monoclinic Mn3VP4 in No. 6 by r²SCAN -> energy above hull 10 meV/atom, cohesive energy 4.13 eV/atom, states at Fermi level 0.42 per eV per atom, unenhanced Sommerfeld coefficient 7.92 mJ/(mol K²), density 5.29 g/cm³
YIr2Si2 in I4/mmm by r²SCAN -> vibrational entropy (50 K) 11.0 J/(mol K), vibrational entropy (100 K) 42.0 J/(mol K), vibrational entropy (200 K) 98.0 J/(mol K), vibrational entropy (298 K) 139.5 J/(mol K), vibrational entropy (600 K) 221.0 J/(mol K), vibrational entropy (1000 K) 283.5 J/(mol K)
rhombohedral Pd2CoIrSc4 in No. 166 by PBEsol+DMFT -> electronic heat capacity coefficient γ 10.848 mJ/(mol K²)
monoclinic AgCu3 in No. 11 by r²SCAN -> energy above hull 85 meV/atom, cohesive energy 3.55 eV/atom, states at Fermi level 0.30 per eV per atom, unenhanced Sommerfeld coefficient 2.88 mJ/(mol K²), density 9.56 g/cm³
rhombohedral Ti2HfC2 in No. 166 by PBEsol+DMFT -> electronic heat capacity coefficient γ 6.270 mJ/(mol K²)
orthorhombic Pt4TiZr2Si4 in No. 71 by PBEsol+DMFT -> electronic heat capacity coefficient γ 7.22 mJ/(mol K²)
tetragonal VGeSb in No. 129 by PBEsol+DMFT -> electronic heat capacity coefficient γ 3.423 mJ/(mol K²)
orthorhombic Pt7NiZr in No. 42 by PBEsol+DMFT -> electronic heat capacity coefficient γ 30.915 mJ/(mol K²)
monoclinic Au2Pd8Ta in No. 12 by r²SCAN -> energy above hull 0.0 meV/atom, cohesive energy 4.62 eV/atom, states at Fermi level 0.31 per eV per atom, unenhanced Sommerfeld coefficient 8.1 mJ/(mol K²), density 13.9 g/cm³, formation energy with spin-orbit coupling -0.296 eV/atom
orthorhombic AlAg2Mg8 in No. 44 by r²SCAN -> energy above hull 44 meV/atom, cohesive energy 2.15 eV/atom, states at Fermi level 0.31 per eV per atom, unenhanced Sommerfeld coefficient 8.0 mJ/(mol K²), density 3.21 g/cm³
orthorhombic La4O4SeS2 in No. 38 by r²SCAN -> isochoric heat capacity (50 K) 62 J/(mol K), isochoric heat capacity (100 K) 138 J/(mol K), isochoric heat capacity (200 K) 213 J/(mol K), isochoric heat capacity (298 K) 242 J/(mol K), isochoric heat capacity (600 K) 265 J/(mol K), isochoric heat capacity (1000 K) 271 J/(mol K)
orthorhombic Ba2Ge2Bi in No. 65 by r²SCAN+rVV10 -> energy above hull 44 meV/atom, cohesive energy 3.81 eV/atom, states at Fermi level 0.42 per eV per atom, unenhanced Sommerfeld coefficient 4.95 mJ/(mol K²), density 6.61 g/cm³, formation energy with spin-orbit coupling -0.787 eV/atom
tetragonal ZnAuNi2 in No. 139 by PBEsol+DMFT -> electronic heat capacity coefficient γ 11.900 mJ/(mol K²)
ScGaSn2 in P4/mmm by r²SCAN -> energy above hull 123 meV/atom, cohesive energy 3.64 eV/atom, states at Fermi level 0.43 per eV per atom, unenhanced Sommerfeld coefficient 4.04 mJ/(mol K²), density 6.65 g/cm³, formation energy with spin-orbit coupling -0.287 eV/atom
tetragonal Al8IrHf2 in No. 123 by r²SCAN -> energy above hull 30 meV/atom, cohesive energy 4.96 eV/atom, states at Fermi level 0.33 per eV per atom, unenhanced Sommerfeld coefficient 8.5 mJ/(mol K²), density 6.87 g/cm³, formation energy with spin-orbit coupling -0.541 eV/atom
tetragonal vanadium monoboride (VB) in No. 141 by PBEsol+DMFT -> electronic heat capacity coefficient γ 1.720 mJ/(mol K²)